Computed values

Y<sub>4</sub>Zr<sub>3</sub>O<sub>12</sub> (space group #2) by r2SCAN -> ρ<sub>calc</sub> 5.41 g/cc, formation energy with respect to competing phases -13 meV per atom, cohesive energy E<sub>c</sub> 7.40 eV/atom
Rb<sub>2</sub>LiGdCl<sub>6</sub> (space group #225) by r2SCAN+rVV10 -> ρ<sub>calc</sub> 3.33 g/cc, formation energy with respect to competing phases 16 meV per atom, cohesive energy E<sub>c</sub> 4.00 eV/atom
hexagonal BiPO<sub>4</sub> (space group #152) by r2SCAN -> ρ<sub>calc</sub> 5.51 g/cc, formation energy with respect to competing phases 10 meV per atom, cohesive energy E<sub>c</sub> 4.92 eV/atom; vs expt.: density 5.534 g/cm³ (ximengite, X-ray)
NiFeSiO<sub>4</sub> (space group #74) by r2SCAN+U -> ρ<sub>calc</sub> 5.06 g/cc, formation energy with respect to competing phases 23 meV per atom
K<sub>4</sub>AgI<sub>3</sub> (space group #221) by r2SCAN+rVV10 -> ρ<sub>calc</sub> 3.15 g/cc, formation energy with respect to competing phases 84 meV per atom, cohesive energy E<sub>c</sub> 2.59 eV/atom
ScTi<sub>2</sub>N<sub>3</sub> (space group #71) by r2SCAN -> ρ<sub>calc</sub> 5.05 g/cc, formation energy with respect to competing phases 18 meV per atom, cohesive energy E<sub>c</sub> 6.63 eV/atom, D(E<sub>F</sub>) 0.34 per eV per atom
Hg<sub>3</sub>Te<sub>2</sub>I<sub>2</sub> (space group #51) by r2SCAN+rVV10 -> ρ<sub>calc</sub> 7.69 g/cc, formation energy with respect to competing phases 81 meV per atom, cohesive energy E<sub>c</sub> 1.66 eV/atom, D(E<sub>F</sub>) 0.10 per eV per atom; vs expt.: Hg3Te2I2 (monoclinic, C2/c): density 7.508 g/cm³ (calculated from X-ray cell)
Ge<sub>2</sub>As<sub>2</sub>Te<sub>5</sub> (space group #164) by r2SCAN+rVV10 -> ρ<sub>calc</sub> 6.21 g/cc, formation energy with respect to competing phases 18 meV per atom, cohesive energy E<sub>c</sub> 2.99 eV/atom, D(E<sub>F</sub>) 0.07 per eV per atom; vs expt.: density 6.3 g/cm³ (trigonal, X-ray density)
AuSb<sub>2</sub> (space group #205) by r2SCAN -> ρ<sub>calc</sub> 9.58 g/cc, formation energy with respect to competing phases -48 meV per atom, cohesive energy E<sub>c</sub> 2.90 eV/atom, D(E<sub>F</sub>) 0.42 per eV per atom; vs expt.: density 9.98 g/cm³ (cubic)